{"formula": "tetragonal RaCe2Mn2O7", "sg": "#139", "xc": "r2SCAN+U", "DOS at E_F [per eV per atom]": 0.27}
{"formula": "Zn2Nb2Te5", "sg": "P63/mmc", "xc": "r2SCAN+rVV10", "max. atomic moment [μ_B]": 1.05, "saturation magnetization [T]": 0.00, "absolute DOS spin polarization at E_F [%]": 0.00, "energetic preference for ferromagnetism over the lowest-lying alternative ordering [meV per magnetic atom]": -67}
{"formula": "orthorhombic UAl", "sg": "#51", "xc": "DFT-r2SCAN", "unscreened free-carrier plasma energy ħω_p [eV]": 3.41, "lowest unscreened intraband plasma energy over electric-field directions [eV]": 3.02, "lowest plasmon frequency [eV]": 15.20, "plasmonic figure of merit −ε′/ε″ at 633 nm": 0.01, "solar absorptance of an opaque sample [%]": 34, "visible light transmittance of a 10 nm film [%]": 11}
{"formula": "monoclinic MgAu2SiSSe3", "sg": "#8", "xc": "DFT-PBEsol", "CBM effective mass [m0]": 0.12}
{"formula": "ScB2 contact to AlGaN2(000-1)", "xc": "r2SCAN with HSE06 band edges", "remark": "this method failed its lab check", "electron injection barrier [eV]": -0.03, "hole injection barrier [eV]": 4.21}
{"formula": "monoclinic Ta3V10S24", "sg": "#8", "xc": "DFT-r2SCAN", "average surface energy γ_avg of the Wulff particle [J/m2]": 0.34, "fractional area of the dominant set of symmetry-equivalent faces on the Wulff polyhedron [%]": 32, "Wulff shape flatness": 2.05, "elongation of the equilibrium morphology": 1, "sphericity of the Wulff shape": 0.84, "energy of formation for a particle 5 nanometres in size [eV atom⁻¹]": -1.081}
{"formula": "tetragonal Zr2TiZnC", "sg": "#123", "xc": "DFT-r2SCAN", "number of electrons in occupied 2p states per C atom": 3.4, "occupied C 2p band centre relative to E_F [eV]": -3.49}
{"formula": "orthorhombic La3Fe", "sg": "#63", "xc": "DFT-r2SCAN", "DOS at E_F [per eV per atom]": 0.93}
{"formula": "bixbyite In2O3", "sg": "Ia-3", "case": "C on O's site next to a vacancy of O", "xc": "DFT-r2SCAN", "remark": "C_O–v_O(+8) may not be converged; the host may rearrange around C_O–v_O(+8); C_O(+6) may not be converged", "association energy (positive = bound) for (C(O)–Va(O))^8+ formed from C(O)^6+ + Va(O)^2+ [eV]": -2.77}
{"formula": "Cu3Mn3Se8", "sg": "R-3m", "xc": "DFT-r2SCAN", "local magnetic moment on Mn [μ_B]": 3.55}
{"formula": "monoclinic Ni2ZrS4", "sg": "#10", "xc": "r2SCAN+rVV10", "calculated direct gap E_g^dir [eV]": 0.35}
{"formula": "triclinic C6H10Ag2I2N2S2", "sg": "#2", "xc": "r2SCAN+rVV10", "conduction-band density-of-states effective mass [m0]": 3.1, "electron effective density of states (Nc) at room temperature [per cm³]": 1.4e+20, "energy difference between the first and second conduction bands [eV]": 0.21, "effective hole mass [m0]": 4.3, "density of states effective mass of holes [m0]": 3.3, "effective density of states for holes at room temperature [per cm³]": 1.5e+20}
{"formula": "monoclinic B4C", "sg": "#8", "case": "at 600 K", "xc": "DFT-r2SCAN", "third-order anharmonic force in classically sampled thermal configurations as a percent of the harmonic force": 16, "percentage share of four-phonon interactions in the scattering of heat-conducting phonons": 3, "percentage of κ_lat carried by phonon coherences": 2}
{"formula": "tetragonal Li4Ca5Pt4", "sg": "#87", "xc": "DFT-r2SCAN", "DOS at E_F [per eV per atom]": 0.40}
{"formula": "La10Si8N3", "sg": "P-62m", "xc": "DFT-r2SCAN", "principal EFG component V_zz at the N site [×10²¹ V/m²]": -2.07, "η of the EFG at N": 0.18, "size of the N NMR quadrupolar coupling C_Q [MHz]": 1.02, "highest NQR transition frequency for N [MHz]": 0.814}
{"formula": "hexagonal Rh2Sn6Ge", "sg": "#194", "xc": "DFT-r2SCAN", "volume [Å³ per atom]": 24}
{"formula": "2H-WS2", "case": "Re on the W site complexed with an interstitial H atom (Re(W)–H(i))", "xc": "DFT-HSE06", "remark": "the donor level of Re_W is probably too deep", "association energy (positive = bound) for p-type limit, E_F = E_v [eV]": -0.42, "association energy (positive = bound) for n-type limit, E_F = E_c [eV]": 0.82, "association energy (positive = bound) for neutral pair from neutral constituents [eV]": 1.19}
{"formula": "tetragonal Sr4SnTe5", "sg": "#139", "xc": "r2SCAN+rVV10", "remark": "has imaginary modes; without LO-TO splitting", "ω_max(Γ) [1/cm]": 144}
{"formula": "hexagonal Hf4O2AsTe", "sg": "#187", "xc": "SevenNet-l3i5 (machine-learned potential)", "remark": "doubtful: it relaxed to a cell whose proportions differ from the given one's by over 8%", "minimum optical phonon frequency ω_min at the Γ point (imaginary modes negative) [1/cm]": 39.85}
{"formula": "CaMg14NiO16", "sg": "Pmmm", "case": "at 600 K", "xc": "r2SCAN+U", "ω at 50% κ_ph accumulation (100 nm grains) [1/cm]": 136, "ω at 90% κ_ph accumulation (100 nm grains) [1/cm]": 347}
{"formula": "Sc4AuC2Sb", "sg": "P-6m2", "xc": "DFT-r2SCAN", "C11 [GPa]": 192, "C12 [GPa]": 69.0, "C13 [GPa]": 73.1, "C33 [GPa]": 168, "C44 [GPa]": 53.0}
{"formula": "orthorhombic La3Zn2Si", "sg": "#65", "case": "on the lattice of La3Zn2Ga", "xc": "DFT-PBEsol", "electron-phonon interaction constant lambda": 0.797, "electron mean free path at room temperature [nm]": 2.206}
{"formula": "rhombohedral ZnSnF6", "sg": "#148", "case": "Sb on the Sn site (Sb(Sn)), in the growth that favours it most", "xc": "r2SCAN with HSE06 band edges", "remark": "further charges may be stable", "formation energy (charge +1, Fermi level at VBM) [eV]": -4.19, "formation energy (charge -1, Fermi level at VBM) [eV]": 5.76}
{"formula": "C20H14Br2", "sg": "P21/c", "xc": "DFT-HSE06", "calculated band-gap energy [eV]": 3.1}
{"formula": "HfNi2Ga contact to CdS(000-1)", "xc": "DFT-r2SCAN", "γ_int [J/m2]": -0.65}
{"formula": "triclinic C15H12O2S", "sg": "#2", "xc": "r2SCAN+rVV10", "CBM effective mass [m0]": 6.40}
{"formula": "tetragonal AgMgVO4", "sg": "#82", "xc": "DFT-r2SCAN", "remark": "signs depend on the cell's orientation", "electronic contribution to the Pockels coefficient r13 [pm/V]": -2.13, "electronic contribution to the Pockels coefficient r41 [pm/V]": 1.37, "electronic contribution to the Pockels coefficient r51 [pm/V]": -1.95, "electronic contribution to the Pockels coefficient r63 [pm/V]": 1.50}
{"formula": "Cu2CdGeS2Se2", "sg": "Fmm2", "case": "-1.2% biaxial strain in the (001) plane", "xc": "DFT-HSE06", "remark": "without LO-TO splitting", "ω_max(Γ) [1/cm]": 364}
{"formula": "orthorhombic Cr5Mn", "sg": "#65", "xc": "DFT-r2SCAN", "net magnetic moment μ [Bohr magnetons per atom]": 0.0}
{"formula": "orthorhombic Sr3InGaSn2", "sg": "#44", "xc": "DFT-r2SCAN", "unscreened free-carrier plasma energy ħω_p [eV]": 2.42, "lowest unscreened intraband plasma energy over electric-field directions [eV]": 1.15, "lowest plasmon frequency [eV]": 11.23, "interband absorption edge [eV]": 0.40, "solar absorptance of an opaque sample [%]": 56, "visible light transmittance of a 10 nm film [%]": 24}
{"formula": "rhombohedral Th3N4", "sg": "#166", "case": "conduction-band electrons", "xc": "HSE06 + spin-orbit coupling", "thermopower at 900 K for a doping level of 1e+18 cm⁻³ [μV K⁻¹]": -745, "thermopower at 900 K for a doping level of 1e+19 cm⁻³ [μV K⁻¹]": -547, "thermopower at 900 K for a doping level of 1e+20 cm⁻³ [μV K⁻¹]": -349, "thermopower at 900 K for a doping level of 1e+21 cm⁻³ [μV K⁻¹]": -159}
{"formula": "trigonal Cu3Mg(OH)6Cl2", "sg": "#164", "xc": "r2SCAN+U+rVV10", "mean Bader atomic volume of copper [Å^3]": 9.5, "mean Bader atomic volume of magnesium [Å^3]": 4.9, "mean Bader atomic volume of oxygen [Å^3]": 14.1, "mean Bader atomic volume of hydrogen [Å^3]": 2.3, "mean Bader atomic volume of chlorine [Å^3]": 27.4}